Calculated properties

MnS32Ti15 in Cm; DFT (r2SCAN) (remark: the magnetic order is undecided); net magnetic moment: 0.06 μB/atom
Br5Cs2IMo in I4mm; DFT (PBEsol); net magnetic moment: 0.22 μB/atom
Fe2Na14O9 in P-1; r2SCAN+U; net magnetic moment: 0.32 μB/atom
Li2MnGeO4 in Pmn21; r2SCAN+U; net magnetic moment: 0.00 μB/atom
FeTe2V in Pmna; r2SCAN+rVV10; net magnetic moment: 0.00 μB/atom
AlGaIn2Ni12 in I4/mmm, -2.4% biaxial (001) strain at constant perpendicular cell length; DFT (PBEsol); net magnetic moment: 0.16 μB/atom
Ag3Al11O18 in C2/m; DFT (r2SCAN); net magnetic moment: 0.00 μB/atom
C6Pb2Sn2Zr9 in C2/m; DFT (r2SCAN); net magnetic moment: 0.00 μB/atom
CGe3Nb3V2 in P6_3/mcm; r2SCAN+rVV10; net magnetic moment: 0.00 μB/atom
Ti3WO in Pm-3m; DFT (r2SCAN); net magnetic moment: 0.00 μB/atom
CeLi2NpSe4 in P2/m; DFT (r2SCAN); net magnetic moment: 0.62 μB/atom
CdGaO5W in C2/c; r2SCAN+U; net magnetic moment: 0.12 μB/atom
Ba5O66SiTa24 in P1; DFT (r2SCAN); net magnetic moment: 0.00 μB/atom
Mn2InN in P63/mmc; DFT (PBEsol); net magnetic moment: 0.00 μB/atom
C3TaV2 in P-6m2; DFT (r2SCAN); net magnetic moment: 0.38 μB/atom
AsCrZr in P-62m; DFT (r2SCAN); net magnetic moment: 0.84 μB/atom